{"formula": "Ca3La2Mg4", "sg": "P-3m1", "xc": "r2SCAN", "Ca 3d projected DOS at the Fermi level (states/eV per Ca atom)": 0.64, "La 5d projected DOS at the Fermi level (states/eV per La atom)": 1.68, "La 4f projected DOS at the Fermi level (states/eV per La atom)": 0.13}